DFT results

tetragonal PrTiGe (No. 129) by r²SCAN → electrons per atom (filled shells, Pr 5d) 2.2, band centre from the Fermi level (filled shells, Pr 5d) -1.56 eV, electrons per atom (filled shells, Ti 3d) 2.8, band centre from the Fermi level (filled shells, Ti 3d) -1.20 eV, electrons per atom (filled shells, Ge 4s) 1.4, band centre from the Fermi level (filled shells, Ge 4s) -8.32 eV
HgAs (R-3m) by r2SCAN+rVV10 → electrons per atom (filled shells, Hg 5d) 10, band centre from the valence band top (filled shells, Hg 5d) -6.17 eV, electrons per atom (filled shells, As 4s) 1.8, band centre from the valence band top (filled shells, As 4s) -10.61 eV, electrons per atom (filled shells, As 4p) 3.2, band centre from the valence band top (filled shells, As 4p) -3.72 eV
tetragonal CsKAu₄P₂ (No. 119) by r2SCAN+rVV10 → electrons per atom (filled shells, P 3p) 4.2, band centre from the valence band top (filled shells, P 3p) -3.22 eV
monoclinic lanthanum dioxide carbonate (La₂O₂(CO₃)) (No. 15) by r²SCAN → electrons per atom (filled shells, La 5d) 1.1, band centre from the valence band top (filled shells, La 5d) -1.97 eV, electrons per atom (filled shells, La 4f) 0.2, band centre from the valence band top (filled shells, La 4f) -1.10 eV, electrons per atom (filled shells, C 2p) 1.4, band centre from the valence band top (filled shells, C 2p) -6.19 eV